Computed values

ML SnO supported on TaC(100) / r2SCAN+rVV10 with HSE06 band edges (remark: this method failed a lab check: a barrier's change between two contacts, against spectra) / Φ$_{Bn}$: 1.284 eV / Φ$_{Bp}$: 2.705 eV